Computed values

We ran DFT (r2SCAN) on trigonal BaPt2O6 (space group P-31m) and found that its cell volume per atom is 15 A^3/atom.
We ran DFT (r2SCAN) on tetragonal LaRhAsF (space group P4/nmm) and found that its cell volume per atom is 18 A^3/atom.
When cubic Cs2AgRhBr6 (space group Fm-3m) is calculated with r2SCAN+rVV10, the cell volume per atom is 30 A^3/atom.
We ran r2SCAN+rVV10 on KB3Se5 (space group P21) and found that its cell volume per atom is 24 A^3/atom.